| Crystal | Symmetry | Functional | Result |
|---|---|---|---|
| IrTaHf2O8 | Cmm2 | PET-OMAD-S (machine-learned potential) | volume of the unit cell 283.6 Å³; number of atoms in the cell 24 |
| Bi2In2CoAg | F222 | PET-OMat-S (machine-learned potential) | volume of the unit cell 551.6 Å³; number of formula units Z 4 |
| AlGa3SeTe5 | Cm | r2SCAN+rVV10 | volume of the unit cell 609.6 Å³; number of formula units Z 2 |
| LiTlZnSe2 | P3m1 | DFT (r2SCAN) | volume of the unit cell (Z = 1) 120.1 Å³ |
| B1 PbS | - | rev-vdW-DF2 | volume of the unit cell 212.2 Å³; number of atoms in the cell 8 |
| Al4IrSrSi2 | P4/mmm | HISS+SOC | volume of the unit cell (Z = 1) 146.0 Å³ |
| α-Ti3Au | Pm-3m | DFT (r2SCAN) | volume of the unit cell 66.63 Å³; number of formula units Z 1 |
| Er4Ba3O9 | P3 | DFT (r2SCAN) | volume of the unit cell (Z = 1) 271.4 Å³ |
| ZnCaF4 | P4/mmm | PET-MAD-S 1.6 (machine-learned potential) | volume of the unit cell (Z = 1) 70.96 Å³ |
| trigonal ZrLi2F6 | - | DFT (PBE) | volume of the unit cell (Z = 1) 104.1 Å³; volume per atom 11.57 Å³ |
| Ga5CuPtBa | Imm2 | DFT (r2SCAN) | volume of the unit cell (16 atoms) 308.8 Å³; volume per atom 19.30 Å³ |
| Ta3SiGe4 | P-43m | BEEF-vdW | volume of the unit cell (8 atoms) 199.6 Å³ |
| 2H-AlP | - | DFT (PBEsol) | volume of the unit cell 81.88 Å³; number of formula units Z 2 |
| MgHg2PbTe4 | R3m | DFT (LDA) | volume of the unit cell (hexagonal axes, 24 atoms) 865.8 Å³ |
| Al2InP3 | P3m1 | r2SCANh | volume of the unit cell 132.5 Å³; number of atoms in the cell 6; volume per atom 22.08 Å³ |
| RhLiNaKH6 | F-43m | DFT (LDA) | volume of the unit cell 403.5 Å³; number of formula units Z 4 |